First-principles data

## Zr-Pt-Sn compound Zr2Pt9Sn (P4/mmm), 119Sn Mössbauer spectrum
r²SCAN results
isomer shift against CaSnO3 or SnO2 (Sn): 1.44 mm/s
quadrupole splitting (Sn): -0.14 mm/s
field gradient Vzz (Sn): 1.72 ×10²¹ V/m²
field gradient's asymmetry (Sn): 0.00

## Hf-Zn-Sn compound Hf5ZnSn3 (P63/mcm), 119Sn Mössbauer spectrum
r²SCAN results
isomer shift against CaSnO3 or SnO2 (Sn): 1.61 mm/s
quadrupole splitting (Sn): -0.64 mm/s
field gradient Vzz (Sn): 6.79 ×10²¹ V/m²
field gradient's asymmetry (Sn): 0.95

## La4SnS3 (lanthanum tin sulfide) (I4/mmm), 119Sn Mössbauer spectrum
r2SCAN+rVV10 results
isomer shift against CaSnO3 or SnO2 (Sn): 2.08 mm/s
quadrupole splitting (Sn): 0.25 mm/s
field gradient Vzz (Sn): -3.05 ×10²¹ V/m²
field gradient's asymmetry (Sn): 0.00

## Mg-Sn-Bi compound MgSnBi2 (I-42d), 119Sn Mössbauer spectrum
r2SCAN+rVV10 results
isomer shift against CaSnO3 or SnO2 (Sn): 2.09 mm/s
quadrupole splitting (Sn): -0.08 mm/s
field gradient Vzz (Sn): 0.91 ×10²¹ V/m²
field gradient's asymmetry (Sn): 0.00

## La3Rh8Sn (R3m), 119Sn Mössbauer spectrum
r²SCAN results
isomer shift against CaSnO3 or SnO2 (Sn): 2.29 mm/s
quadrupole splitting (Sn): 0.17 mm/s
field gradient Vzz (Sn): -2.02 ×10²¹ V/m²
field gradient's asymmetry (Sn): 0.00

## Ag-Sn compound Ag2Sn (C2/m), 119Sn Mössbauer spectrum
r²SCAN results
isomer shift against CaSnO3 or SnO2 (Sn): 2.34 mm/s
quadrupole splitting (Sn): -0.53 mm/s
field gradient Vzz (Sn): 5.77 ×10²¹ V/m²
field gradient's asymmetry (Sn): 0.83

## Y-Au-Sn compound YAu6Sn (C2/m), 119Sn Mössbauer spectrum
r²SCAN results
isomer shift against CaSnO3 or SnO2 (Sn): 2.26 mm/s
quadrupole splitting (Sn): 0.50 mm/s
field gradient Vzz (Sn): 5.30 ×10²¹ V/m²
field gradient's asymmetry (Sn): 0.98

## Ti5Sn3N (P63/mcm), 119Sn Mössbauer spectrum
r²SCAN results
isomer shift against CaSnO3 or SnO2 (Sn): 1.72 mm/s
quadrupole splitting (Sn): 1.55 mm/s
field gradient Vzz (Sn): -17.6 ×10²¹ V/m²
field gradient's asymmetry (Sn): 0.59

## La-Co-Ga-Sn compound La2CoGa4Sn2 (I4/mmm), 119Sn Mössbauer spectrum
r²SCAN results
isomer shift against CaSnO3 or SnO2 (Sn): 1.98 mm/s
quadrupole splitting (Sn): -0.05 mm/s
field gradient Vzz (Sn): 0.56 ×10²¹ V/m²
field gradient's asymmetry (Sn): 0.71

## Na6Sn2Se7 (sodium tin selenide) (C2/c), 119Sn Mössbauer spectrum
r2SCAN+rVV10 results
isomer shift against CaSnO3 or SnO2 (Sn): 1.49 mm/s
quadrupole splitting (Sn): -0.65 mm/s
field gradient Vzz (Sn): 7.75 ×10²¹ V/m²
field gradient's asymmetry (Sn): 0.16

## La-Ru-Sn compound La6RuSn2 (P-62m), 119Sn Mössbauer spectrum
r²SCAN results
isomer shift against CaSnO3 or SnO2 (Sn): 1.87 mm/s
quadrupole splitting (Sn): 0.15 mm/s
field gradient's asymmetry (Sn): 0.00

## ordered ZrSn0.5Ge0.5Te (P-4m2), 119Sn Mössbauer spectrum
r²SCAN results
isomer shift against CaSnO3 or SnO2 (Sn): 1.87 mm/s
quadrupole splitting (Sn): 1.98 mm/s
field gradient Vzz (Sn): -23.9 ×10²¹ V/m²
field gradient's asymmetry (Sn): 0.00

## Li4Co5SnO12 (lithium cobalt tin oxide) (C2/m), 119Sn Mössbauer spectrum
r²SCAN results
isomer shift against CaSnO3 or SnO2 (Sn): 0.37 mm/s
quadrupole splitting (Sn): -0.49 mm/s
field gradient Vzz (Sn): 5.87 ×10²¹ V/m²
field gradient's asymmetry (Sn): 0.03

## BaZnSn2S6 (barium zinc tin sulfide) (C2/c), 119Sn Mössbauer spectrum
r2SCAN+rVV10 results
isomer shift against CaSnO3 or SnO2 (Sn): 1.36 mm/s
quadrupole splitting (Sn): -1.48 mm/s
field gradient Vzz (Sn): 15.7 ×10²¹ V/m²
field gradient's asymmetry (Sn): 0.94

## LiSnCl3 (R3c), 119Sn Mössbauer spectrum
r2SCAN+rVV10 results
isomer shift against CaSnO3 or SnO2 (Sn): 3.90 mm/s
quadrupole splitting (Sn): 1.04 mm/s
field gradient Vzz (Sn): -12.5 ×10²¹ V/m²
field gradient's asymmetry (Sn): 0.00

## AgScSnSe3 (silver scandium tin selenide) (Pnma), 119Sn Mössbauer spectrum
r2SCAN+rVV10 results
isomer shift against CaSnO3 or SnO2 (Sn): 2.82 mm/s
quadrupole splitting (Sn): 1.18 mm/s
field gradient Vzz (Sn): -13.7 ×10²¹ V/m²
field gradient's asymmetry (Sn): 0.46

## Zn-In-Sn compound ZnIn4Sn (P21/c), 119Sn Mössbauer spectrum
r²SCAN results
isomer shift against CaSnO3 or SnO2 (Sn): 2.50 mm/s
quadrupole splitting (Sn): 0.51 mm/s
field gradient Vzz (Sn): -5.73 ×10²¹ V/m²
field gradient's asymmetry (Sn): 0.64

## Ac5Sn2O12 (C2/m), 119Sn Mössbauer spectrum
r²SCAN results
isomer shift against CaSnO3 or SnO2 (Sn): 0.21 mm/s
quadrupole splitting (Sn): -0.72 mm/s
field gradient Vzz (Sn): 7.72 ×10²¹ V/m²
field gradient's asymmetry (Sn): 0.91

## Ni14IrSn (Amm2), 119Sn Mössbauer spectrum
r²SCAN results
isomer shift against CaSnO3 or SnO2 (Sn): 1.30 mm/s
quadrupole splitting (Sn): 0.88 mm/s
field gradient Vzz (Sn): -10.2 ×10²¹ V/m²
field gradient's asymmetry (Sn): 0.50

## CsMn2SnBr8 (cesium manganese tin bromide) (P-3), 119Sn Mössbauer spectrum
r2SCAN+rVV10 results
isomer shift against CaSnO3 or SnO2 (Sn): 2.96 mm/s
quadrupole splitting (Sn): 0.05 mm/s
field gradient Vzz (Sn): -0.59 ×10²¹ V/m²
field gradient's asymmetry (Sn): 0.00

## Ca-Y-Ag-Sn compound CaYAgSn (F-43m), 119Sn Mössbauer spectrum
r²SCAN results
isomer shift against CaSnO3 or SnO2 (Sn): 1.90 mm/s
quadrupole splitting (Sn): 0.00 mm/s

## Hf-Ru-Sn compound Hf5Ru6Sn (Immm), 119Sn Mössbauer spectrum
r²SCAN results
isomer shift against CaSnO3 or SnO2 (Sn): 1.24 mm/s
quadrupole splitting (Sn): -0.17 mm/s
field gradient Vzz (Sn): 1.96 ×10²¹ V/m²
field gradient's asymmetry (Sn): 0.62

## Ag2HgS3SnTe (Cm), 119Sn Mössbauer spectrum
r2SCAN+rVV10 results
isomer shift against CaSnO3 or SnO2 (Sn): 1.58 mm/s
quadrupole splitting (Sn): 0.07 mm/s
field gradient Vzz (Sn): -0.78 ×10²¹ V/m²
field gradient's asymmetry (Sn): 0.37

## Rh-Sn compound RhSn (P63/mmc), 119Sn Mössbauer spectrum
r²SCAN results
isomer shift against CaSnO3 or SnO2 (Sn): 1.81 mm/s
quadrupole splitting (Sn): -0.50 mm/s
field gradient Vzz (Sn): 6.01 ×10²¹ V/m²
field gradient's asymmetry (Sn): 0.00

## Li2SnBr6 (lithium tin bromide) (R-3), 119Sn Mössbauer spectrum
r2SCAN+rVV10 results
isomer shift against CaSnO3 or SnO2 (Sn): 1.05 mm/s
quadrupole splitting (Sn): -0.02 mm/s
field gradient Vzz (Sn): 0.21 ×10²¹ V/m²
field gradient's asymmetry (Sn): 0.00

## Nb-Zn-Sn compound Nb14ZnSn (P4/mmm), 119Sn Mössbauer spectrum
r²SCAN results
isomer shift against CaSnO3 or SnO2 (Sn): 1.41 mm/s
quadrupole splitting (Sn): -0.01 mm/s
field gradient Vzz (Sn): 0.154 ×10²¹ V/m²
field gradient's asymmetry (Sn): 0.00

## La-Pt-In-Sn compound La2Pt4InSn (P-3m1), 119Sn Mössbauer spectrum
r²SCAN results
isomer shift against CaSnO3 or SnO2 (Sn): 1.58 mm/s
quadrupole splitting (Sn): -0.79 mm/s
field gradient Vzz (Sn): 9.52 ×10²¹ V/m²
field gradient's asymmetry (Sn): 0.00

## Co21Sn2B6 (cobalt tin boride) (Fm-3m), 119Sn Mössbauer spectrum
r²SCAN results
isomer shift against CaSnO3 or SnO2 (Sn): 1.22 mm/s
quadrupole splitting (Sn): 0.00 mm/s

## F2OSn (Pca21), 119Sn Mössbauer spectrum
r2SCAN+rVV10 results
isomer shift against CaSnO3 or SnO2 (Sn): 0.00 mm/s
quadrupole splitting (Sn): 1.29 mm/s
field gradient Vzz (Sn): -15.1 ×10²¹ V/m²
field gradient's asymmetry (Sn): 0.46